DFT results

Calculations on a free-standing 2D crystal of ordered GeS0.5Se0.5 (P2_1/m, No. 11) (2 layers) with rVV10 yield a cleavage energy of 0.6 J/m².
Calculations on a free-standing 2D crystal of GaIn3Se3S (Pm, No. 6) (2 layers) with SevenNet-l3i5+D3(BJ) (machine-learned potential) yield a cleavage energy of 0.3 J/m².